Computed values

[DFT-r2SCAN] O₃Sr₂Zn [Pnma, orthorhombic], Sr_Zn–Zn_Sr double antisite, charge: 0 (remark: ends as another defect, in which an exchanged atom lies far from the site that it was given): energy to exchange two nearby atoms = 2.21 eV